DFT results

r2SCAN+SOC gives a (11-20)-oriented Ba2 Cu1 Pt1 surface (space group R3m) (4.4 Å thick layer) a N(E) within ~0.2 eV of EF of 0.887 states/eV per atom.

rSCAN predicts that CuPt-ordered InAlP2 (space group R3m) (at 6 GPa) has a theoretical electronic band gap of 1.54 eV. Experimentally, Al0.5In0.5P (alloy, F-43m) has a smallest direct gap of 2.61 eV (film, 6e+17 carriers per cm³, p-type cladding layer in laser structure, photoreflectance).